Computed values

tetragonal Y$_2$MgGe$_2$ in P4/mbm by DFT (r2SCAN) -> total magnetic moment per formula unit 0.00 μB
Li8MgGe in R-3m by DFT (PBE) -> total magnetic moment 0.00 μB per formula unit
tetragonal Mn$_2$Fe$_3$Pd$_2$Ni$_3$ in P4/mmm by HISS (remark: another spin order may be lower) -> net magnetic moment 20.48 μB/formula unit
Na3PdNiO4 in Cmcm by DFT (r2SCAN) (remark: another spin order may be lower) -> net magnetic moment 1.00 μB/formula unit
YOsSi in Pnma by DFT (r2SCAN) -> net magnetic moment 0.00 μB/formula unit
cubic ScTiMn$_4$ in F$\bar{4}$3m by LDA+SOC (remark: another spin order may be lower) -> net magnetic moment 1.35 μB per formula unit
triclinic LiMnFe$_2$O$_4$ in P$\bar{1}$ by r²SCAN+U -> magnetic moment 4.0 μB/formula unit
monoclinic C$_{13}$H$_{14}$Co in Pc by r²SCAN+rVV10 -> total magnetic moment per formula unit 0.00 μB
Ca3La2Sb3O14 in C2/m by DFT (r2SCAN) -> magnetic moment per formula unit 1.00 μB
orthorhombic Tc$_3$Si in Immm by DFT (r2SCAN) -> net moment per formula unit 0.00 μB
monoclinic P$_2$O$_5$ in C2 by r²SCAN+rVV10 -> total magnetic moment per formula unit 0.00 μB
tetragonal Ni$_5$PdGaTe$_2$ in I4mm by DFT (PBEsol) -> magnetic moment per formula unit 0.00 μB